DFT results

- orthorhombic Bi2MoO6 (Aea2): HSE06 ε(0) 36.5
- rhombohedral cadmium(II) sulfide (CdS) (R3m): r2SCAN+D4 ε(0) 8.8 [experimental value: CdS (P63mc): static permittivity = 8.9 (300 K)]
- CaIn2ZrO6 (R3): r2SCAN ε(0) 13.8
- triclinic LuIn3O4F4 (P1): PBEsol ε(0) 12.6